Computed values

According to r²SCAN, K2PF8 (C2/m) has an energy above the ground-state hull of 38 meV/atom, an E_coh of 3.82 eV/atom and a theoretical density of 2.44 g/cm3.